Simulation summary

La2Ni2Zn3Al (space group Cm, No. 8), (100) slab, La-terminated, with ZnAl beneath / r2SCAN / work function φ: 2.47 eV
LaAl4 (space group I4/mmm, No. 139), (101) slab / r2SCAN / work function φ: 3.21 eV
CuMnTe4 (space group P2/m), (10-1) surface, ending in Te over Cu / r²SCAN+rVV10 / work function φ: 4.82 eV
NbMo6 (space group R-3m, No. 166), (21-37) slab / r2SCAN / work function φ: 3.95 eV
Ti2WCu (space group P4/mmm), (110) surface, 4.5 Å film / PBEsol / work function φ: 4.28 eV
LaNiSb (space group P63/mmc, No. 194), (11-20) slab, t_film = 10.9 Å / r2SCAN / work function φ: 3.63 eV
BaRhRuO6 (space group P312, No. 149), (10-10) slab, terminated by half a layer of BaO2, with Ru beneath / r2SCAN / work function φ: 4.47 eV
NaSr2Nb2O7 (space group I4/mmm, No. 139), (101) slab / r2SCAN / work function φ: 1.42 eV
La4GeSe3 (space group I4/mmm, No. 139), (101) slab, LaSe-terminated, with LaSe and LaGe beneath / r²SCAN+rVV10 / work function φ: 2.30 eV
AuCu3-type YPt3, (110) slab, YPt-terminated, with 2 Pt beneath / r2SCAN / work function φ: 3.11 eV
NbO2 (space group I41/amd, No. 141), (103) slab, NbO-terminated, with O beneath / r2SCAN / work function φ: 2.79 eV
MgTaGe, thin (001)-oriented layer, ~14 Å thick, indexed on the ordered crystal's axes / PBEsol+SOC / work function φ: 3.96 eV
CsCl-type ScIr, (110) slab, t_film = 6.8 Å / PBEsol / work function φ: 4.29 eV
SrHfPt (space group P4/nmm, No. 129), (100) slab, t_film = 9.3 Å / LDA / work function φ: 2.47 eV
Ge5AsTe4 (space group I4/mmm, No. 139), (110) slab, Ge5AsTe4-terminated, with Ge5AsTe4 beneath / r²SCAN+rVV10 / work function φ: 4.72 eV
Fe3Se4 (space group C2/m), (101) surface / r2SCAN / work function φ: 5.18 eV
HfZrCuSi4 (space group Cmcm, No. 63), (041) slab / r2SCAN / work function φ: 4.84 eV
LaRhSi3 (space group I4mm, No. 107), (001) slab, La-terminated, with Si beneath / r2SCAN / work function φ: 2.48 eV
Zr3CoNiPdAl3 (space group P-6, No. 174), (11-21) slab, CoPd-terminated, with Zr beneath / r2SCAN / work function φ: 4.04 eV
Sc2TaRu3 (space group Cmmm, No. 65), (110) slab, Ru-terminated, with Ta beneath / r2SCAN / work function φ: 4.22 eV
NbMoS4 (space group Pmmn), sheet, 1 layer / MS-PBEl / work function φ: 6.02 eV
Mg4Pt2PdAu (space group R-3m, No. 166), (10-10) slab, t_film = 3.9 Å / PBEsol / work function φ: 3.82 eV
TaCo2NiSi5, (11-20) film, about 8 Å thick (on the ordered crystal's own axes) / PBEsol / work function φ: 4.79 eV
LuNiGa4 (space group Cmcm, No. 63), (100) slab, LuNiGa4-terminated, with LuNiGa4 beneath / r2SCAN / work function φ: 4.34 eV